## Au4InSnBi2 (Imma)
r2SCAN results
average QTAIM charge of Au: -0.69 e
average QTAIM charge of In: 0.77 e
average QTAIM charge of Sn: 0.78 e
average QTAIM charge of Bi: 0.61 e

## GaP (gallium(III) phosphide)
PET-OMATPES (a learned potential that was trained on r2SCAN), at its own relaxed structure and not DFT's results
formation energy from the elements: -0.52 eV atom⁻¹
expt.: formation enthalpy = -24.8 kcal/mol (sphalerite, 298 K, from cell with red phosphorus, emf)